[r2SCAN] calcium copper gold arsenide Ca₂Cu₃AuAs₄ [P-4m2]: wavelength (dip in reflectance) = 580 nm, reflectance (dip in reflectance) = 39 %
[r2SCAN] Y-Ru-Pd compound Y₄RuPd₂ [R-3m]: wavelength (dip in reflectance) = 570 nm, reflectance (dip in reflectance) = 44 %